Calculated properties

According to r2SCAN+rVV10, EuCuScTe3 (space group Cmcm) has a ΔE_hull of 0.0 meV/atom, a cohesive energy per atom of 4.33 eV/atom, a volumetric mass density of 6.65 g/cm^3 and a SOC-corrected formation energy of -1.278 eV/atom.
At the DFT (r2SCAN) level, hexagonal La3CdAlS7 (space group P63, No. 173) shows a ΔE_hull of 10 meV/atom, a cohesive energy per atom of 5.08 eV/atom and a volumetric mass density of 4.59 g/cm^3.
At the r2SCAN+U level, monoclinic Sr3CoSb2O9 (space group C2/m, No. 12) shows a ΔE_hull of 0.0 meV/atom, a volumetric mass density of 6.13 g/cm^3 and a SOC-corrected formation energy of -2.376 eV/atom.
At the DFT (r2SCAN) level, stannite Cu2CdSnS4 (space group I-42m) shows a ΔE_hull of 6 meV/atom, a cohesive energy per atom of 3.52 eV/atom, a volumetric mass density of 4.76 g/cm^3 and a SOC-corrected formation energy of -0.525 eV/atom. Measurements on Cu2CdSnS4 (I-42m) find a density of 4.77 g/cm³ (tetragonal, X-ray density).
At the r2SCAN+rVV10 level, VO(PO4) (space group C2/m) shows a ΔE_hull of 23 meV/atom, a cohesive energy per atom of 5.70 eV/atom and a volumetric mass density of 3.35 g/cm^3.
At the r2SCAN+U level, LaCr2CmO6 (space group Pmc21) shows a ΔE_hull of 3 meV/atom, a volumetric mass density of 8.35 g/cm^3, a total magnetic moment of 0.00 μB per formula unit and a SOC-corrected formation energy of -3.121 eV/atom.
According to DFT (r2SCAN), triclinic NaPuF5 (space group P-1, No. 2) has a ΔE_hull of 58 meV/atom, a cohesive energy per atom of 4.87 eV/atom and a volumetric mass density of 6.15 g/cm^3.
At the r2SCAN+rVV10 level, DyErCl6 (space group C2) (remark: 4f levels left out) shows a ΔE_hull of 25 meV/atom and a volumetric mass density of 3.83 g/cm^3.
At the r2SCAN+rVV10 level, monoclinic ZnHSe (space group C2/m, No. 12) shows a ΔE_hull of 105 meV/atom, a cohesive energy per atom of 2.69 eV/atom and a volumetric mass density of 3.96 g/cm^3.
According to r2SCAN+rVV10, rhombohedral K3Y3PaS8 (space group R-3m, No. 166) has a ΔE_hull of 21 meV/atom, a cohesive energy per atom of 5.28 eV/atom, a volumetric mass density of 3.52 g/cm^3 and a SOC-corrected formation energy of -2.131 eV/atom.
According to DFT (r2SCAN), Rb3NaCr2O8 (space group P-3m1) has a ΔE_hull of 0.0 meV/atom, a cohesive energy per atom of 4.50 eV/atom and a volumetric mass density of 3.57 g/cm^3.
According to r2SCAN+U, CuAl2O4 (space group Cm) has a ΔE_hull of 60 meV/atom and a volumetric mass density of 4.58 g/cm^3. Experimentally, CuAl2O4 (spinel, Fd-3m) has a density of 4.6 g/cm³ (X-ray density).
At the DFT (r2SCAN) level, Cs4Sr3F10 (space group I4/mmm) shows a ΔE_hull of 18 meV/atom, a cohesive energy per atom of 4.57 eV/atom and a volumetric mass density of 4.26 g/cm^3.
At the r2SCAN+U level, CaCuPu2O8 (space group Cmmm) shows a ΔE_hull of 176 meV/atom and a volumetric mass density of 7.57 g/cm^3.
At the DFT (r2SCAN) level, Ag7Sb9O25 (space group R3m) shows a ΔE_hull of 46 meV/atom, a cohesive energy per atom of 3.94 eV/atom, a volumetric mass density of 6.91 g/cm^3 and a SOC-corrected formation energy of -1.145 eV/atom.
At the r2SCAN+rVV10 level, monoclinic Fr2VSeS2 (space group C2/m, No. 12) shows a ΔE_hull of 4 meV/atom, a volumetric mass density of 4.99 g/cm^3 and a SOC-corrected formation energy of -1.347 eV/atom.
At the r2SCAN+rVV10 level, C11H10N2O4 (space group P-1) shows a ΔE_hull of 190 meV/atom, a cohesive energy per atom of 5.13 eV/atom and a volumetric mass density of 1.51 g/cm^3.
According to DFT (r2SCAN), monoclinic LaIrF7 (space group P21/c, No. 14) has a ΔE_hull of 0.0 meV/atom, a cohesive energy per atom of 4.83 eV/atom, a volumetric mass density of 5.37 g/cm^3, a SOC-corrected formation energy of -2.939 eV/atom and an atomisation energy per atom including spin-orbit effects of 4.76 eV/atom.
At the DFT (r2SCAN) level, monoclinic zinc azide (space group C2, No. 5) shows a ΔE_hull of 415 meV/atom, a cohesive energy per atom of 3.92 eV/atom and a volumetric mass density of 2.52 g/cm^3.
At the r2SCAN+rVV10 level, triclinic PdAuBr4 (space group P-1, No. 2) shows a ΔE_hull of 50 meV/atom, a cohesive energy per atom of 2.59 eV/atom, a volumetric mass density of 6.27 g/cm^3 and a SOC-corrected formation energy of -0.220 eV/atom.
According to r2SCAN+U, tetragonal NaPuWO4(SeO4) (space group I-4, No. 82) has a ΔE_hull of 55 meV/atom and a volumetric mass density of 6.88 g/cm^3.
At the r2SCAN+rVV10 level, EuAg2GeSe4 (space group I222) shows a ΔE_hull of 6 meV/atom, a cohesive energy per atom of 3.71 eV/atom and a volumetric mass density of 6.38 g/cm^3.
According to DFT (r2SCAN), monoclinic Na3Y2PuO6 (space group C2/m, No. 12) has a ΔE_hull of 17 meV/atom, a cohesive energy per atom of 5.57 eV/atom, a volumetric mass density of 5.72 g/cm^3 and a SOC-corrected formation energy of -2.922 eV/atom.
At the r2SCAN+rVV10 level, monoclinic C18H19N (space group C2, No. 5) shows a ΔE_hull of 145 meV/atom, a cohesive energy per atom of 4.97 eV/atom and a volumetric mass density of 1.25 g/cm^3.
According to r2SCAN+rVV10, trigonal Cs3CaMg2Br9 (space group P-3m1, No. 164) has a ΔE_hull of 16 meV/atom, a cohesive energy per atom of 3.44 eV/atom and a volumetric mass density of 4.14 g/cm^3.
According to DFT (r2SCAN), leningradite (PbCu3V2O8Cl2) has a ΔE_hull of 0.0 meV/atom, a cohesive energy per atom of 4.73 eV/atom, a volumetric mass density of 5.03 g/cm^3 and a SOC-corrected formation energy of -1.638 eV/atom. When PbCu3V2O8Cl2 (Ibam) is measured, the density is 4.81 g/cm³ (leningradite, single crystal, measured specific gravity).
According to r2SCAN+rVV10, triclinic C23H16S (space group P-1, No. 2) has a ΔE_hull of 141 meV/atom, a cohesive energy per atom of 5.43 eV/atom and a volumetric mass density of 1.39 g/cm^3.
According to r2SCAN+rVV10, trigonal CsNaPuCl6 (space group P-31c, No. 163) has a ΔE_hull of 43 meV/atom, a cohesive energy per atom of 3.71 eV/atom, a volumetric mass density of 3.18 g/cm^3 and a SOC-corrected formation energy of -2.221 eV/atom.
According to DFT (r2SCAN), cubic rubidium hexafluorosilicate (space group Fm-3m, No. 225) has a ΔE_hull of 0.0 meV/atom, a cohesive energy per atom of 4.69 eV/atom and a volumetric mass density of 3.50 g/cm^3. Experimentally, it has a density of 3.332 g/cm³ (293 K).
According to r2SCAN+U, CrVO3 (space group P1) has a ΔE_hull of 6 meV/atom and a volumetric mass density of 5.05 g/cm^3.
According to r2SCAN+rVV10, orthorhombic Bi2OSF2 (space group Pmc21, No. 26) has a ΔE_hull of 64 meV/atom, a cohesive energy per atom of 3.80 eV/atom, a volumetric mass density of 8.18 g/cm^3 and a SOC-corrected formation energy of -1.526 eV/atom.
At the DFT (r2SCAN) level, rhombohedral Ba6IrPt (space group R-3, No. 148) shows a ΔE_hull of 32 meV/atom, a cohesive energy per atom of 3.50 eV/atom, a volumetric mass density of 5.15 g/cm^3 and a SOC-corrected formation energy of -0.340 eV/atom.